* InAl3AsSb3 (R3m, #160): DFT (r2SCAN) volume of the conventional unit cell (hexagonal axes) 701.6 Å³, number of formula units Z 3